Computed values

DFT-r2SCAN run on InCoLa3 (Pm-3m) finished: imaginary part of the dielectric constant due to interband transitions at 0.5 eV = 48, imaginary part of the dielectric constant due to interband transitions at 0.75 eV = 61, imaginary part of the dielectric constant due to interband transitions at 1 eV = 26, imaginary part of the dielectric constant due to interband transitions at 1.25 eV = 22, imaginary part of the dielectric constant due to interband transitions at 1.5 eV = 20, imaginary part of the dielectric constant due to interband transitions at 2 eV = 17
DFT-r2SCAN run on Ti2PS (R3m) finished: imaginary part of the dielectric constant due to interband transitions at 0.5 eV = 67, imaginary part of the dielectric constant due to interband transitions at 0.75 eV = 43, imaginary part of the dielectric constant due to interband transitions at 1 eV = 26, imaginary part of the dielectric constant due to interband transitions at 1.25 eV = 23, imaginary part of the dielectric constant due to interband transitions at 1.5 eV = 22, imaginary part of the dielectric constant due to interband transitions at 2 eV = 13
DFT-r2SCAN run on AlNi2Mg (Fm-3m) finished: imaginary part of the dielectric constant due to interband transitions at 0.5 eV = 6.1, imaginary part of the dielectric constant due to interband transitions at 0.75 eV = 4.9, imaginary part of the dielectric constant due to interband transitions at 1 eV = 8.0, imaginary part of the dielectric constant due to interband transitions at 1.25 eV = 9.3, imaginary part of the dielectric constant due to interband transitions at 1.5 eV = 9.4, imaginary part of the dielectric constant due to interband transitions at 2 eV = 9.4
DFT-r2SCAN run on Zn4AuLa (Cmcm) finished: imaginary part of the dielectric constant due to interband transitions at 3 eV = 9.3, imaginary part of the dielectric constant due to interband transitions at 5 eV = 5.9
DFT-r2SCAN run on Sc2CuGe2 (P4/mbm) finished: imaginary part of the dielectric constant due to interband transitions at 3 eV = 11, imaginary part of the dielectric constant due to interband transitions at 5 eV = 10
DFT-r2SCAN run on AlGa2Au4La (R-3m) finished: imaginary part of the dielectric constant due to interband transitions at 3 eV = 14, imaginary part of the dielectric constant due to interband transitions at 5 eV = 5.0
DFT-r2SCAN run on Zn2Pt5Si (Pbam) finished: imaginary part of the dielectric constant due to interband transitions at 0.5 eV = 31, imaginary part of the dielectric constant due to interband transitions at 0.75 eV = 46, imaginary part of the dielectric constant due to interband transitions at 1 eV = 59, imaginary part of the dielectric constant due to interband transitions at 1.25 eV = 61, imaginary part of the dielectric constant due to interband transitions at 1.5 eV = 49, imaginary part of the dielectric constant due to interband transitions at 2 eV = 22
DFT-r2SCAN run on Ni18Bi3AsS16 (I4/mmm) finished: imaginary part of the dielectric constant due to interband transitions at 0.5 eV = 77, imaginary part of the dielectric constant due to interband transitions at 0.75 eV = 51, imaginary part of the dielectric constant due to interband transitions at 1 eV = 38, imaginary part of the dielectric constant due to interband transitions at 1.25 eV = 30, imaginary part of the dielectric constant due to interband transitions at 1.5 eV = 23, imaginary part of the dielectric constant due to interband transitions at 2 eV = 23
DFT-r2SCAN run on BaCa4Zn2 (Cmmm) finished: imaginary part of the dielectric constant due to interband transitions at 3 eV = 4.6, imaginary part of the dielectric constant due to interband transitions at 5 eV = 2.7
DFT-r2SCAN run on PtLaCaSi3 (Fmmm) finished: imaginary part of the dielectric constant due to interband transitions at 0.5 eV = 29, imaginary part of the dielectric constant due to interband transitions at 0.75 eV = 32, imaginary part of the dielectric constant due to interband transitions at 1 eV = 20, imaginary part of the dielectric constant due to interband transitions at 1.25 eV = 16, imaginary part of the dielectric constant due to interband transitions at 1.5 eV = 17, imaginary part of the dielectric constant due to interband transitions at 2 eV = 21
DFT-r2SCAN run on In3Cu2IrMg3 (P-62m) finished: imaginary part of the dielectric constant due to interband transitions at 0.5 eV = 80, imaginary part of the dielectric constant due to interband transitions at 0.75 eV = 86, imaginary part of the dielectric constant due to interband transitions at 1 eV = 62, imaginary part of the dielectric constant due to interband transitions at 1.25 eV = 50, imaginary part of the dielectric constant due to interband transitions at 1.5 eV = 34, imaginary part of the dielectric constant due to interband transitions at 2 eV = 23
r2SCAN+rVV10 run on PbHgO (P4/nmm) finished: imaginary part of the dielectric constant due to interband transitions at 0.5 eV = 0.00, imaginary part of the dielectric constant due to interband transitions at 0.75 eV = 0.00, imaginary part of the dielectric constant due to interband transitions at 1 eV = 0.00, imaginary part of the dielectric constant due to interband transitions at 1.25 eV = 0.00, imaginary part of the dielectric constant due to interband transitions at 1.5 eV = 0.08, imaginary part of the dielectric constant due to interband transitions at 2 eV = 2.2